DFT results

When PtPdNi₂Si₄ (#6) is calculated with MACE-MPA-0 (machine-learned potential), the cell volume (8 atoms) is 108.3 Å³.
When Ti₅Cu₃ (#229) is calculated with LDA, the cell volume is 222.0 Å³, the number of formula units Z is 2 and the volume per atom is 13.87 Å³.